formula & space group & case & method & remark & result \\
\hline
AsHfNaO$_{5}$ & C2/c & - & DFT-r2SCAN & - & electron band mass 0.51 m_0 \\
CuNi & Pm$\bar{3}$m & - & DFT (LDA) & - & total magnetic moment per atom 0.06 μB per atom \\
Sc5GeTa18S36 & P312 & - & r2SCAN+rVV10 & - & mean atomic volume 18.6 A^3/atom \\
ordered Sc$_{1.5}$Al$_{0.5}$N & P6$_{3}$/mmc & - & DFT-r2SCAN & - & mean atomic volume 14.5 A^3/atom \\
CsMnSe$_{2}$ & Immm & - & r2SCAN+rVV10 & - & closest Mn–Se contact distance 2.40 angstrom; closest Cs–Se contact distance 3.61 angstrom \\
amorphous Al0.7La0.3O1.5 on InGaAs2 & - & - & dielectric-dependent PBE0 & a learned potential made the glass; this method failed its lab check & computed E$_{g}$ (insulator) 6.485 eV \\
ZnMo2O6 & P321 & double counting: following, bands: r2scan, kelvin: 600 & r2SCAN+DMFT at 600 K & - & minimum of the magnetic-ion character at the VBM and at the CBM (DMFT, 0 if gapless or if the gap is set by a wide band) 0.00 % \\
BaSb2B4O12 & C2/c & at 300 K & DFT-r2SCAN & - & third- to second-order force ratio F$_{3}$/F$_{2}$ in percent at classical thermal displacements 13; percentage of the inverse lifetime of heat-carrying phonons due to four-phonon collisions 14; coherence contribution to lattice thermal conductivity in percent 13 \\
I$_{4}$Rb$_{2}$S & I4/mmm & - & DFT-PBEsol & - & isotropic shear modulus μ (Hill approximation) 5.23 GPa; VRH-averaged elastic modulus E 13.15 GPa; C$_{11}$ 17.40 GPa; C$_{12}$ 4.55 GPa; C$_{13}$ 5.62 GPa \\
NbPt$_{3}$S$_{3}$Se$_{5}$ & P3m1 & - & rVV10 & without LO-TO splitting & highest optical phonon frequency at Γ 304 cm^-1 \\
melt-quenched amorphous Se$_{48}$Ge$_{25}$In$_{16}$Sb$_{11}$ & - & - & r2SCAN+rVV10 & a learned potential made the glass & dens. 5.298 g/cc; elastic modulus 31.377 GPa; mean coordination number 3.283; mean nearest-neighbour bond distance 2.642 angstrom; ΔE$_{form}$ -0.255 eV per atom \\
AsAu$_{2}$Ba$_{6}$ & Pnnm & - & DFT-r2SCAN & - & closest Ba–As contact distance 3.24 angstrom; closest Ba–Au contact distance 3.32 angstrom \\
Pb7SnS8 & Fm-3m & - & DFT-PBEsol & - & isotropic shear modulus μ (Hill approximation) 32.54 GPa; VRH-averaged elastic modulus E 82.71 GPa; C$_{11}$ 150.0 GPa; C$_{12}$ 15.26 GPa; C$_{44}$ 19.04 GPa; isotropic Poisson ratio (VRH) 0.271 \\
CrO$_{10}$Si$_{4}$Zn & P4/ncc & - & DFT-HSE06 & - & computed E$_{g}$ 4.43 eV \\
SbSc$_{4}$Te$_{4}$ & C2/m & uniaxial [001] strain of -1% & DFT-PBEsol & - & near-Fermi-level density of states (DOS, window half-width ≈ 0.2 eV) 0.301 states/eV per atom; energy relative to the unstrained structure 0.507 meV atom⁻¹; uniaxial stress (tension positive) -0.630 GPa \\
Sb$_{2}$Se & P$\bar{3}$m1 & - & r2SCAN+rVV10 & - & 5s-projected local density of states at the Fermi level per eV per antimony atom 0.006; 5p-projected local density of states at the Fermi level per eV per antimony atom 0.048; 4p-projected local density of states at the Fermi level per eV per selenium atom 0.015 \\